DFT results

VN (space group P-6m2), on the lattice of TaN by GGA-PBEsol => mean NN distance 2.216 Å, V-site bond length averaged over the 6 nearest neighbours 2.216 Å
InTiS2 (space group R-3m, rhombohedral) by phonons alone in PBEsol, at 300 K => electron mean free path at room temperature 3.7 nm
Sr4SiAs4 (space group I-42m, tetragonal), non-spin-polarized by r²SCAN+rVV10 => formation energy -1.19 eV per atom
C54 titanium disilicide (space group Fddd, orthorhombic), +1.5% uniaxial deformation along [010] by MACE-MPA-0 (machine-learned potential) => total energy per atom referenced to zero strain 2.320 meV per atom, σ (uniaxial, tension positive) 3.566 GPa
Cs2VBr6 (space group I4/mmm, tetragonal) by r²SCAN+U+rVV10 => volumetric mass density 4.47 g/cm^3, energy relative to the most stable decomposition products 4 meV per atom
NaAu2 (space group Fd-3m) by r²SCAN => hyperbolic bandwidth 0.00 eV, chroma √(a*² + b*²) 18, lightness L* 81, a* 17, color coordinate b* 8, minimum ħω_p over polarizations 5.81 eV
InTiNbN4 (space group Ima2, orthorhombic) by GGA-PBEsol (remark: without LO-TO splitting) => highest optical phonon frequency at Γ 801 cm⁻¹
CoBeB (space group Pna21, orthorhombic) by r²SCAN => formation energy -0.11 eV per atom
Cu3FeO4 (space group Ibam) by r²SCAN => maximum local magnetic moment 3.86 Bohr magnetons, volume magnetization μ_0M 0.00 T, energetic preference for ferromagnetism over the lowest-lying alternative ordering -44 meV per magnetic atom
Sr2Ca (space group P-3m1, trigonal) by r²SCAN+rVV10 => maximum local magnetic moment 0.05 Bohr magnetons, volume magnetization μ_0M 0.03 T, abs(P(E_F)) 11 %
K3ZnH5 (space group I4/mcm, tetragonal) by r²SCAN+rVV10 => formation energy -0.33 eV per atom
La2GeBr2 (space group R-3m, rhombohedral) by vdW-DF-cx => formation energy -1.52 eV per atom